PoGa₂S₄ (I4/m, no. 87), biaxial ε_∥ = +2.4%, (001) plane; r2SCAN; lattice constant a: 7.704 Å; unit cell dimension c: 6.129 Å; crystal density: 4.353 g/cm³; nearest-neighbor distance averaged over all atoms: 2.367 Å; min. S–1NN distance: 2.298 Å; longest S bond length in the first coordination shell: 2.298 Å
Y₆CO₂N₂ (C2/m, no. 12); r2SCAN; PDOS(E_F) of yttrium 4d orbitals per eV per atom of Y: 0.40; PDOS(E_F) of carbon 2p orbitals per eV per atom of C: 0.055; PDOS(E_F) of oxygen 2p orbitals per eV per atom of O: 0.029; PDOS(E_F) of nitrogen 2p orbitals per eV per atom of N: 0.050
Cs₄OAt₂ (I4/mmm, no. 139); r2SCAN+rVV10; energy separation between the two highest valence bands: 0.00 eV
La₂Ni₂Au (Cmmm, no. 65), biaxial ε_∥ = -2.4%, (001) plane; PBEsol; volume per atom: 20.1 A^3/atom
HfTi4C5 (C2/m); r2SCAN; shortest interatomic distance d_min: 2.130 Å
Y₄MgPd (F4̄3m, no. 216); r2SCAN; C11: 81.4 GPa; C12: 35.8 GPa; C44: 19.9 GPa
BaWO₄ (P2₁/c, no. 14), (010)-oriented surface, terminated by a half layer of O, with a half layer of O, O, O, BaW, a half layer of O and O beneath; r2SCAN; surface energy γ: 0.58 J/m^2
SiTe₂ (I4̄2d, no. 122), absolute temperature 300 K; r2SCAN+rVV10; phonon frequency at which cumulative κ_lat reaches 50% of the total: 35 1/cm; phonon frequency at which cumulative κ_lat reaches 90% of the total: 99 1/cm
BaMg₅ (F4̄3m, no. 216); r2SCAN; V_zz(Ba): 0.00 ×10²¹ V/m²
BaO₃ (Aea2, no. 41); HLE16; average ε_∞: 2.580; n_avg (long-wavelength limit, mean over directions): 1.606
glassy Al₀.₃₅Hf₀.₃₅Zr₀.₃O₁.₈₂; r2SCAN+rVV10 (remark: a learned potential made the glass; this method failed its lab check; its conductivities tend to be low); κ_AF(300 K): 0.916 W/m-K; thermal diffusivity (300 K): 0.366 mm²/s
Sr2(NO3)(OH)3 (P-62m); r2SCAN; maximum effective transverse piezoelectric coefficient e_31,f: 0.38 C m⁻²; max. energy harvesting FoM: 2.0 GPa
Rb₂Sm₂ZrSe₆ (C2/m, no. 12); HSE06 (remark: 4f levels left out); computed direct gap E_g^dir: 2.63 eV
DyBi₂O₄I (P4/mmm, no. 123), N substitutional on O (NO), optimal growth conditions for forming the defect; r2SCAN with HSE06 band edges; formation energy at the VBM for charge state +3: 1.87 eV; formation energy at the VBM for charge state +2: 2.27 eV; formation energy at the VBM for charge state 0: 3.46 eV; formation energy at the VBM for charge state -1: 4.38 eV
Mn₃Sn₂ (Pnma, no. 62), iridium dissolved at low concentration; r2SCAN (remark: it replaces Mn); dissolution energy at saturation: 0.26 eV; volume change: -0.4 Å³ per solute atom; impurity magnetic moment: 0.3 Bohr magnetons
Cu₁₀Te₄S₁₃ (Cm, no. 8), Cu-on-Te antisite (CuTe), 2a (0.21, 0, 0.53), allowed μ_i giving the lowest defect ΔH_f; r2SCAN with HSE06 band edges; formation energy at the VBM for charge state -2: 3.01 eV; formation energy at the VBM for charge state -3: 4.61 eV
Co₃PtNi₂ (C2/m, no. 12), (110)-oriented surface, slab thickness = 9.7 Å; N12; electronic DOS in a window of about ±0.2 eV centered on the Fermi energy: 1.445 states/eV per atom; spin polarisation near the Fermi level: -76.46 %; highest spin moment of any atom: 1.846 Bohr magnetons
Al(110)/ZnSe(110); r2SCAN+rVV10; minimum distance across the interface d_min: 2.50 Å; interface dipole: -0.469 eV
Cu₂SiTe₂Se (Cmc2₁, no. 36); r2SCAN + spin-orbit coupling (remark: The undoped crystal's own electrons and holes change the coefficient by 10 μV/K or more up to 10¹⁹ per cm³ at 600 K and up to 10²⁰ at 900 K, and the second set's often at heavier doping and lower temperature too. Those values, of which some even have their sign reversed, hang on the gap, and on giving electrons and holes the same relaxation time. r2SCAN usually makes a gap too narrow. HSE06 gives these bands a gap of 0.94 eV); Seebeck coefficient S_c of the undoped material at room temperature: -286 μV K⁻¹; Seebeck coefficient S_c of the undoped material at 600 K: -134 μV K⁻¹; Seebeck coefficient S_c of the undoped material at 900 K: -76 μV K⁻¹
NiRhPt₂ (P4/mmm, no. 123); r2SCAN; saturation magnetization: 0.40 T; spin polarization at E_F: -40 %
Cu3In (Pm-3m); r2SCAN; volume per atom: 13.8 A^3/atom
In₃VO₆ (Ia3̄, no. 206); HSE06; maximum on-site magnetic moment: 1.59 Bohr magnetons; saturation magnetization: 0.00 T
C2/m Gd3BiO3(20-1) on R-3m KSmS2(0001); r2SCAN+rVV10; work of separation (WoS): 0.19 J/m^2; minimum distance across the interface d_min: 3.49 Å; interface dipole: 1.26 eV
Ca4Ga6O12(O2) (Cmc21), (111) surface; r2SCAN (remark: may be polar); surface energy γ: 1.27 J/m^2